Computed values

Crystal; Symmetry; Theory; Result
Zr4Pd4LiAg3; #44; HSE06; "volume of the conventional unit cell 426.5 Å³; number of atoms in the cell 24"
Ag4BiSb3O4S4; #107; rev-vdW-DF2; "volume of the conventional unit cell (Z = 2) 548.0 Å³; volume per atom 17.12 Å³"
Fe4Co8SiGe3; #221; r²SCAN; "volume of the conventional unit cell 183.0 Å³; number of formula units Z 1"
Hg3Zn2Te5; #119; HSE06; "volume of the conventional unit cell 653.8 Å³; number of formula units Z 2"
Hf4NbMoC6; #12; SOGGA11; "volume of the conventional unit cell 288.6 Å³; number of formula units Z 2; volume per atom 12.03 Å³"
BaCa10Y2Hf16Cu6Te12Se; P4/mmm; r²SCAN; "volume of the conventional unit cell 1251 Å³; number of formula units Z 1"
CaZrNi10; #191; PET-OMat-S (machine-learned potential); volume of the conventional unit cell (Z = 1) 157.7 Å³
Rb2Zn2PAs; #156; PET-MAD-S 1.6 (machine-learned potential); "volume of the conventional unit cell 175.1 Å³; number of formula units Z 1"